hybrid DFT (HSE06) gives Zn2RhF8 (space group No. 12) a calculated least direct gap of 2.19 eV.
hybrid DFT (HSE06) predicts that Ag(HF2)F3 (space group No. 2) has a calculated least direct gap of 1.80 eV.
r²SCAN+SOC gives holes in tetragonal yttrium oxyfluoride a Seebeck coefficient at 300 K (doping 1e+18 per cm³) of 773 μV/K, a Seebeck coefficient at 300 K (doping 1e+19 per cm³) of 575 μV/K, a Seebeck coefficient at 300 K (doping 1e+20 per cm³) of 377 μV/K and a Seebeck coefficient at 300 K (doping 1e+21 per cm³) of 185 μV/K.
r²SCAN+rVV10 predicts that SrCaIrZn (space group No. 160) has a volume of 30 Å³/atom.
DFT (r2SCAN) predicts that Fe4Rh3Pd (space group No. 123) has a field gradient Vzz (Fe) of -1.09 ×10²¹ V/m², a field gradient's asymmetry (Fe) of 0.94, a field gradient Vzz (Pd) of 0.36 ×10²¹ V/m², a field gradient's asymmetry (Pd) of 0.03, a quadrupole coupling size (Pd) of 5.75 MHz and a highest NQR line (Pd) of 1.73 MHz.
hybrid DFT (HSE06) gives Al3InN2PAs (space group No. 1) a calculated band gap of 2.0 eV.
DFT (r2SCAN) gives TaBeB (space group No. 12) a spin polarisation of the current, negative for the minority spin of 0.00 %, a lowest plasma frequency of any direction of 3.08 eV, a highest plasma frequency of any direction of 3.15 eV, a resistivity times mean free path of 39.1 10⁻¹⁶ Ω m², a resistivity times mean free path, along the best axis of 38.1 10⁻¹⁶ Ω m² and a resistivity times mean free path, along the worst axis of 40.2 10⁻¹⁶ Ω m².
r²SCAN+rVV10 predicts that Zr4GeC2 (space group No. 63) has a net moment of 0.0 μB/atom.
r²SCAN+rVV10 predicts that CaNpCl6 (space group No. 148) has a mean electron mass of 18.00 m_e.
DFT (r2SCAN) predicts that Heusler ScCo2Sn ((001) in-plane biaxial strain of -1.5%) has a lowest optical phonon at the zone centre (negative if imaginary) of 186.6 cm⁻¹.
r²SCAN+rVV10 with HSE06 band edges gives 1L GaSe in contact with Pb(111) (remark: this method failed a lab check: a barrier's change between two contacts, against spectra) an electron barrier of 0.59 eV and a hole barrier of 2.398 eV.
DFT (r2SCAN) gives Ca3Ir4Sn13 (space group Pm-3n) (remark: metallic, and in good metals electrons carry most of the heat) a bulk over shear modulus of 2.52, a longitudinal sound speed of 3.89 km/s, a transverse sound speed of 1.98 km/s, a mean sound speed of 2.22 km/s, a Debye temperature of 232 K and a minimum lattice thermal conductivity of 0.54 W/(m K).
DFT (r2SCAN) predicts that HfNiRhSn (space group No. 216) has a unscreened plasma energy of free electrons of 3.73 eV, a lowest plasmon of 14.67 eV, a sunlight absorbed by an opaque piece of 52 %, a daylight through a 10 nm film of 27 % and a mean interband ε2 from 800 to 2500 nm of 22.
r²SCAN+rVV10 with HSE06 band edges gives Sm on the Ba site (Sm_{Ba}) in laurionite-type barium hydroxide iodide (under the most favorable growth conditions for the defect) a formation energy with Fermi level in mid gap of 1.39 eV.
DFT-PBEsol predicts that a neutral Bi vacancy in MnPd6Bi (space group P4/mmm) (32-atom cell, from the pure elements) has a defect formation energy of 2.7 eV.
r²SCAN+rVV10 predicts that C20H22CdN8O6 (space group No. 2) has an energy above hull of 315 meV/atom, a cohesive energy of 4.75 eV/atom and a density of 1.78 g/cm³.
DFT (r2SCAN) predicts that Na2LiHgF6 (space group No. 1) has an energy above hull of 64 meV/atom, a cohesive energy of 3.25 eV/atom, a density of 4.68 g/cm³ and a formation energy with spin-orbit coupling of -2.309 eV/atom.
r²SCAN+SOC predicts that BaCa2Ti2H14 (space group No. 139) has a undoped Seebeck coefficient with scattering by density of states (900 K) of -210 μV/K.
DFT (r2SCAN) predicts that ScPd9Ga2 (space group P4/mmm) has a mean Bader charge (Sc) of 1.66 e, a mean Bader charge (Pd) of -0.34 e and a mean Bader charge (Ga) of 0.68 e.
DFT (r2SCAN) predicts that Yb5Re2O12 (space group No. 12) has a states at the Fermi level per eV per atom of its element (Yb 5d) of 0.023, a states at the Fermi level per eV per atom of its element (Yb 4f) of 1.79, a states at the Fermi level per eV per atom of its element (Re 5d) of 0.34 and a states at the Fermi level per eV per atom of its element (O 2p) of 0.060.
r²SCAN with HSE06 band edges predicts that a Ca-site vacancy (V_{Ca}) in Ca3AlP3 (space group No. 62) (4c site at fractional coordinates (0.35, 0.25, 0.0), growth optimized for forming this defect) has a formation energy with Fermi level at valence band top (charge -1) of 3.09 eV and a formation energy with Fermi level at valence band top (charge -2) of 3.59 eV.
MACE-MPA-0 (machine-learned potential) gives CdFe2SiP (space group No. 107) a bulk modulus of 128 GPa.
DFT (LDA) predicts that Rb3K2LiSb2 (space group No. 166) (remark: doubtful: it includes the strain energy of another functional's geometry) has an energy of formation of -0.5 eV/atom.
r²SCAN+rVV10 gives Ga2BiP (space group No. 122) an energy above hull of 57 meV/atom, a cohesive energy of 3.24 eV/atom, a density of 6.30 g/cm³ and a formation energy with spin-orbit coupling of -0.181 eV/atom.
DFT (r2SCAN) gives HfTiZn (space group No. 123) a field gradient Vzz (Hf) of 4.17 ×10²¹ V/m², a field gradient's asymmetry (Hf) of 0.00, a quadrupole coupling size (Hf) of 340 MHz, a highest NQR line (Hf) of 72.8 MHz and a field gradient Vzz (Ti) of 0.04 ×10²¹ V/m².
DFT (r2SCAN) predicts that Hf3Pd4Zn4 (space group No. 71) has an electrons per atom (filled shells, Hf 5d) of 3.2, a band centre from the Fermi level (filled shells, Hf 5d) of -2.29 eV, an electrons per atom (filled shells, Pd 4d) of 9.3, a band centre from the Fermi level (filled shells, Pd 4d) of -3.54 eV, an electrons per atom (filled shells, Zn 3d) of 10 and a band centre from the Fermi level (filled shells, Zn 3d) of -7.46 eV.
DFT (r2SCAN) gives Ba2Ag5CmS6 (space group No. 12) a band centre from the valence band top (filled shells, Cm 5f) of -2.84 eV, an electrons per atom (filled shells, S 3p) of 5.0 and a band centre from the valence band top (filled shells, S 3p) of -2.61 eV.
DFT (r2SCAN) gives Sr4Cu2Au5 (space group No. 10) a plasma frequency of 3.66 eV, a rms Fermi velocity of 6.55 ×10⁵ m/s, a resistivity times mean free path of 25.7 ×10⁻¹⁶ Ω m², a lowest plasma frequency of 3.27 eV, a highest plasma frequency of 4.00 eV and a resistivity times mean free path along best axis of 21.5 ×10⁻¹⁶ Ω m².
DFT (r2SCAN) gives La2Mg15Ag2 (space group No. 166) an absorption of a small sphere in water (400 to 700 nm) of 15 μm²/μm³ and an absorption of a small sphere in water (700 to 1350 nm) of 3.9 μm²/μm³.
DFT (r2SCAN) gives Ti2In (space group No. 194) a density of states within about 0.2 eV of the Fermi level of 1.190 states/eV per atom, a Drude plasma energy (mean over directions) of 3.260 eV, a Drude plasma energy (in the basal plane) of 2.489 eV, a Drude plasma energy (along c) of 4.415 eV, a resistivity times mean free path, ρλ (mean over directions) of 11.64 10⁻¹⁶ Ω m² and a resistivity times mean free path, ρλ (in the basal plane) of 17.75 10⁻¹⁶ Ω m².
DFT (r2SCAN) gives Mg2MnTi3S8 (space group No. 166) a bulk modulus of 80 GPa.
r²SCANh predicts that Ca6GeO8 (space group No. 225) has an electronic permittivity of 3.22, a lowest optical vibration at Γ of 137 cm⁻¹ and a highest vibration at Γ, with the longitudinal shift of 610 cm⁻¹.